[PBEsol] B1 CdO: conventional cell volume (8 atoms) = 104.0 Å³
[r2SCAN] SrRu2Ge2 (I4/mmm): conventional cell volume (Z = 2) = 192.7 Å³
[r2SCAN] ilmenite-type LiTaO3 (R-3): conventional cell volume (hexagonal axes, Z = 6) = 335.2 Å³
[SevenNet-0 (machine-learned potential)] Sr2HfSnO6 (P4/mmm): conventional cell volume = 140.5 Å³, number of atoms in the cell = 10
[PBE] PtCe (Pm-3m, #221): conventional cell volume = 45.68 Å³, number of formula units Z = 1
[Stillinger-Weber (force field)] HgCd3Se4 (Cm, #8): conventional cell volume = 444.8 Å³, number of formula units Z = 2, volume per atom = 27.80 Å³
[r2SCANh] Ba4As2Se (I-42d, #122): conventional cell volume = 992.3 Å³, number of atoms in the cell = 28
[PBEsol] Ga2NAs (P3m1): conventional cell volume (Z = 1) = 66.52 Å³
[PBEsol] Sn2InTi6 (P-62m, #189): conventional cell volume = 166.5 Å³, number of formula units Z = 1
[PBEsol] Zn3BeS4 (P3m1, #156): conventional cell volume (8 atoms) = 143.7 Å³
[r2SCAN] WRaF6 (R-3m, #166): conventional cell volume (hexagonal axes, 24 atoms) = 376.4 Å³
[r2SCAN] Ti5Si4 (P41212): conventional cell volume (36 atoms) = 543.2 Å³, volume per atom = 15.09 Å³
[PBEsol] AuAgAl2 (P4/mmm): conventional cell volume (Z = 1) = 64.69 Å³
[PBEsol] Ni5Nb (F-43m, #216): conventional cell volume (24 atoms) = 276.1 Å³, volume per atom = 11.50 Å³
[r2SCAN] ordered CaMg0.5Zn0.5 (Cmcm, #63): conventional cell volume (16 atoms) = 445.3 Å³
[PBE+D3] InTe (R3m): conventional cell volume (hexagonal axes, Z = 6) = 443.2 Å³